Calculated properties

Calculations on NbGaO4 (space group I41md, No. 109) with DFT-r2SCAN yield a modulus of rigidity of 97.3 GPa, an elastic modulus of 255 GPa, a Poisson's ratio of 0.31, a ρ_calc of 5.77 g cm⁻³, a hydrostatic bulk modulus of 220 GPa and a universal anisotropy index A^U of 0.99. Calculations on C22H28N6O8Zn (space group P-1, No. 2) with r2SCAN+rVV10 yield a modulus of rigidity of 8.2 GPa, an elastic modulus of 22.0 GPa, a Poisson's ratio of 0.34, a ρ_calc of 1.71 g cm⁻³, a hydrostatic bulk modulus of 17.1 GPa and a universal anisotropy index A^U of 23. Calculations on AlZnTi2 (space group P4/mmm, No. 123) with DFT-r2SCAN yield a modulus of rigidity of 74.7 GPa, an elastic modulus of 184 GPa, a Poisson's ratio of 0.23, a ρ_calc of 4.94 g cm⁻³, a hydrostatic bulk modulus of 113 GPa and a universal anisotropy index A^U of 1.2. Calculations on V2O (space group P42/mnm, No. 136) with DFT-r2SCAN yield a modulus of rigidity of 111 GPa and an elastic modulus of 274 GPa. Calculations on HfYLa2N4 (space group P2/m, No. 10) with DFT-r2SCAN yield a modulus of rigidity of 107 GPa, an elastic modulus of 265 GPa, a Poisson's ratio of 0.24, a ρ_calc of 8.13 g cm⁻³, a hydrostatic bulk modulus of 170 GPa and a universal anisotropy index A^U of 0.04. Calculations on MgAgPO4 (space group Cmcm, No. 63) with DFT-r2SCAN yield a modulus of rigidity of 42 GPa and an elastic modulus of 113 GPa. With DFT-r2SCAN, we obtain for Ru6HfP4 (space group P-6m2, No. 187) a modulus of rigidity of 107 GPa, an elastic modulus of 284 GPa, a Poisson's ratio of 0.32, a ρ_calc of 10.1 g cm⁻³, a hydrostatic bulk modulus of 266 GPa and a universal anisotropy index A^U of 0.14. With DFT-r2SCAN, we obtain for Zr6Cr7 (space group C2/m) a modulus of rigidity of 35 GPa and an elastic modulus of 92 GPa.